Computed values

We ran r²SCAN+rVV10 on BiOBr(001) (P4/nmm) on a NdSF(001) (P4/nmm) substrate and found that its W<sub>sep</sub> is 0.582 J m⁻², its shortest film–substrate distance is 3.20 Å and its interfacial dipole energy is -0.497 eV. When VHTe<sub>2</sub> (space group R3m, No. 160) is calculated with r²SCAN+rVV10, the E<sub>hull</sub> is 105 meV atom⁻¹, the cohesive energy (E<sub>coh</sub>) is 3.38 eV per atom, the calculated density is 6.79 g/cm3 and the heat of formation with spin-orbit effects included is -0.302 eV per atom. When an isolated Si solute atom in TaW (space group Fd-3m, No. 227) is calculated with r²SCAN (remark: it replaces Ta; with a chemical potential of -0.03 eV for the replaced atom), the solution enthalpy referenced to the pure solute element is 0.03 eV. We ran r²SCAN + SOC on Zr<sub>2</sub>CoRhBi<sub>2</sub> (space group Pm, No. 6) and found that its SOC-induced valence-band spin splitting is 0.00 meV, its VB spin-splitting coefficient α is 0.06 eV Å, its energy separation of the spin-split conduction bands is 19 meV and its linear spin-splitting coefficient of the conduction band is 0.16 eV Å. We ran r²SCAN on MgHf<sub>2</sub>Rh<sub>4</sub>Sn (space group R-3m, No. 166) and found that its average Bader charge of Mg is 1.59 e, its average Bader charge of Hf is 1.70 e, its average Bader charge of Rh is -1.33 e and its average Bader charge of Sn is 0.35 e. We ran r²SCAN+rVV10 on CrTeS<sub>4</sub> (space group P2/m, No. 10) and found that its energy cost of exfoliation per unit area (ΔE<sub>exf</sub>) is 18.8 meV/Å², its E<sub>exfoliation</sub> is 70 meV atom⁻¹, its monolayer DOS at E<sub>F</sub> is 0.12 per eV per atom and its energy overlap between the valence and conduction bands of a single layer is 0.05 eV. When V<sub>2</sub>GeN (space group P6<sub>3</sub>/mmc, No. 194) is calculated with r²SCAN, the minimum V–N interatomic distance is 2.02 Å and the minimum V–Ge interatomic distance is 2.65 Å. When Zr<sub>2</sub>N<sub>2</sub>Se (space group P6<sub>3</sub>/mmc, No. 194) is calculated with r²SCAN, the first-order pressure coefficient of the electronic gap is 0.0 meV/GPa, the calculated V(dE_g/dV) is 0.00 eV, the calculated rate of change of the minimum vertical gap with the natural logarithm of volume is -0.98 eV and the incompressibility K is 160 GPa. When Ce<sub>3</sub>CuSnS<sub>7</sub> (space group P6<sub>3</sub>, No. 173) is calculated with r²SCAN, the n(Ce 5d) per atom summed over filled states is 1.7, the n(Ce 4f) per atom summed over filled states is 1.2, the occupied Ce 4f band center relative to the valence band maximum is -0.24 eV, the n(Cu 3d) per atom summed over filled states is 9.7, the occupied Cu 3d band center relative to the valence band maximum is -2.50 eV and the n(Sn 5s) per atom summed over filled states is 1.1. When Ti<sub>2</sub>Pd<sub>2</sub>Sn (space group Cmcm, No. 63) is calculated with r²SCAN, the density of electronic states at ε<sub>F</sub> is 0.50 per eV per atom. We ran r²SCAN on Ba(AsF<sub>6</sub>)(BF<sub>4</sub>) (space group Pnma, No. 62) and found that its Ba-site V<sub>zz</sub> is 5.87 ×10²¹ V/m², its Ba quadrupolar asymmetry parameter η<sub>Q</sub> is 0.80, its Ba quadrupolar coupling constant C<sub>Q</sub> (absolute value) is 33.5 MHz, its highest-frequency Ba NQR line is 18.5 MHz, its B-site V<sub>zz</sub> is -0.037 ×10²¹ V/m² and its B quadrupolar asymmetry parameter η<sub>Q</sub> is 0.89. When Ca6NiN5 (space group P63/mcm) is calculated with r²SCAN, the calculated lowest direct bandgap is 0.41 eV.